DFT results

| Formula | Space group | Case | Functional | Result | measured |
|---|---|---|---|---|---|
| silicon carbide (SiC) | P3m1, no. 156 | +1.5% uniaxial strain along [11-20] | non-SCC DFTB (tight binding) | lowest optical phonon at the zone centre (negative if imaginary) 169.8 cm⁻¹ | - |
| zincblende indium antimonide | - | +2% biaxial strain in the (001) plane | r²SCAN | lowest optical phonon at the zone centre (negative if imaginary) 169.2 cm⁻¹; mean lattice thermal conductivity at 300 K 14.87 W/(m K); lattice thermal conductivity across the c axis at 300 K 15.14 W/(m K); lattice thermal conductivity along the c axis at 300 K 14.32 W/(m K); mean lattice thermal conductivity at 300 K with a single isotope of each element 14.95 W/(m K) | unstrained InSb (F-43m): thermal conductivity 15.9 W/(m K) (298 K); unstrained InSb (zincblende, F-43m): thermal conductivity 17 W/(m K) (298 K), thermal conductivity 18 W/(m K) (298 K) |
| InGaAl2P4 | P-42m | - | GFN1-xTB (tight binding) | lowest optical phonon at the zone centre (negative if imaginary) 70.57 cm⁻¹ | - |
| Fe₂CoGe | P4/mmm, no. 123 | on the lattice of Fe2SiGe | PBEsol | lowest optical phonon at the zone centre (negative if imaginary) 37.25 cm⁻¹ | - |
| Hf2Nb2Al3 | P6/mmm | - | PBEsol | lowest optical phonon at the zone centre (negative if imaginary) 82.47 cm⁻¹; resistivity from phonons at 300 K (in the basal plane) 74.33 μΩ cm; resistivity from phonons at 300 K (along c) 45.69 μΩ cm; electron-phonon coupling constant λ 0.719; electrons' mean free path at 300 K 2.448 nm | - |
| ordered CdSe₀.₆Te₀.₄ | R3m, no. 160 | +1.5% uniaxial strain along [0001] | r²SCAN | lowest optical phonon at the zone centre (negative if imaginary) 21.48 cm⁻¹ | - |
| ZnO | F-43m | +1.2% uniaxial strain along [001] | Tersoff (force field) | lowest optical phonon at the zone centre (negative if imaginary) 634.5 cm⁻¹ | - |
| Hf₆MoWCo₄ | I4/mmm, no. 139 | - | r²SCAN | lowest optical phonon at the zone centre (negative if imaginary) 59.35 cm⁻¹ | - |
| GeSbTe₃ | R-3, no. 148 | - | LDA | lowest optical phonon at the zone centre (negative if imaginary) 38.80 cm⁻¹ | - |
| AuNi₈CuSn₂ | P3m1, no. 156 | - | PET-OMat-S (machine-learned potential) | lowest optical phonon at the zone centre (negative if imaginary) 41.82 cm⁻¹ | - |
| Ra₂YMoO₆ | Fm-3m, no. 225 | +0.75% biaxial strain in the (001) plane | PET-MAD-S 1.6 (machine-learned potential) | lowest optical phonon at the zone centre (negative if imaginary) 83.45 cm⁻¹ | - |
| HfTa2C3 | Immm | - | SevenNet-0 (machine-learned potential) | lowest optical phonon at the zone centre (negative if imaginary) 75.16 cm⁻¹ | - |
| LiNbO3-type lithium tantalate | - | at 5 GPa | r²SCAN | lowest optical phonon at the zone centre (negative if imaginary) 150.4 cm⁻¹; mean lattice thermal conductivity at 300 K 9.240 W/(m K); lattice thermal conductivity across the c axis at 300 K 8.206 W/(m K); lattice thermal conductivity along the c axis at 300 K 11.31 W/(m K); mean lattice thermal conductivity at 300 K with a single isotope of each element 9.260 W/(m K) | LiTaO3 (R3c) at ambient pressure: thermal conductivity 4.2 W/(m K) (single crystal); LiTaO3 (trigonal, R3c) at ambient pressure: thermal conductivity 4.4 W/(m K) |
| vacancy-ordered double perovskite cesium zirconium bromide | - | on the lattice of Rb2ZrBr6 | r2SCAN+D3(BJ) | lowest optical phonon at the zone centre (negative if imaginary) 40.28 cm⁻¹; mean electronic relative permittivity 3.550; long-wavelength refractive index (mean over directions) 1.884; birefringence (extraordinary less ordinary index) 0.000 | - |
| Nb₄Au₃ | P6/mmm, no. 191 | on the lattice of Nb4Cu3 | r²SCAN | lowest optical phonon at the zone centre (negative if imaginary) 43.54 cm⁻¹ | - |
| Ge5Si2C | P3m1 | - | GFN1-xTB (tight binding) | lowest optical phonon at the zone centre (negative if imaginary) 47.08 cm⁻¹ | - |
| In₂AlAsSb₂ | P3m1, no. 156 | - | PBEsol | lowest optical phonon at the zone centre (negative if imaginary) 24.05 cm⁻¹ | - |
| TaPd₂ | Immm, no. 71 | +3.6% biaxial strain in the (001) plane | r²SCAN | lowest optical phonon at the zone centre (negative if imaginary) 99.18 cm⁻¹ | - |
| Co₂HfSi₂ | I4/mmm, no. 139 | +1.2% shear strain between [100] and [001] | HSE06 | lowest optical phonon at the zone centre (negative if imaginary) 139.7 cm⁻¹ | - |
| C₂₀H₁₄N₂S₆ | P2₁/c, no. 14 | at 3 GPa | PET-MAD-S 1.6+D3(BJ) (machine-learned potential) | lowest optical phonon at the zone centre (negative if imaginary) 45.11 cm⁻¹ | - |
| ordered Sn₀.₃₇₅Si₀.₁₂₅Ge₀.₅ | Cm, no. 8 | at 1.5 GPa | r²SCAN | lowest optical phonon at the zone centre (negative if imaginary) 35.23 cm⁻¹ | - |
| ordered Cd₀.₂Zn₀.₈Se | R3m, no. 160 | -0.75% biaxial strain in the (0001) plane | r²SCAN | lowest optical phonon at the zone centre (negative if imaginary) 30.37 cm⁻¹ | - |
| CaPdCu₄ | F-43m, no. 216 | - | HSE06 | lowest optical phonon at the zone centre (negative if imaginary) 81.12 cm⁻¹ | - |
| iron(II) sulfide (FeS) | P4/nmm, no. 129 | - | r2SCAN+D3(BJ) | lowest optical phonon at the zone centre (negative if imaginary) 262.3 cm⁻¹ | - |
| ordered Sn₀.₂₅Si₀.₇₅ | C2/m, no. 12 | - | r²SCAN | lowest optical phonon at the zone centre (negative if imaginary) 65.39 cm⁻¹; mean lattice thermal conductivity at 300 K 35.70 W/(m K); mean lattice thermal conductivity at 300 K with a single isotope of each element 38.67 W/(m K) | - |
| AlB2-type CrB2 | P6/mmm | +1.5% biaxial strain in the (11-20) plane | r²SCAN | lowest optical phonon at the zone centre (negative if imaginary) 398.4 cm⁻¹ | - |
| MgZr₂Ti | P4/mmm, no. 123 | - | HSE06 | lowest optical phonon at the zone centre (negative if imaginary) 116.1 cm⁻¹ | - |
| Ti₃Sn | Pm-3n, no. 223 | - | HSE06 | lowest optical phonon at the zone centre (negative if imaginary) 79.86 cm⁻¹ | - |
| ZrRh2Li | P4/mmm | +3.6% shear strain between [110] and [001] | PBEsol | lowest optical phonon at the zone centre (negative if imaginary) 121.4 cm⁻¹ | - |
| MgWRh2 | P4/mmm | - | r²SCAN | lowest optical phonon at the zone centre (negative if imaginary) 135.6 cm⁻¹ | - |
| Ca₄Si₂Se₇S | Pm, no. 6 | -0.8% biaxial strain in the (100) plane | r²SCAN | lowest optical phonon at the zone centre (negative if imaginary) 35.78 cm⁻¹; mean electronic relative permittivity 5.407; long-wavelength refractive index (mean over directions) 2.325 | - |
| W₂CuPd₃ | Pmm2, no. 25 | on the lattice of W2PtPd3 | PBEsol | lowest optical phonon at the zone centre (negative if imaginary) 67.21 cm⁻¹ | - |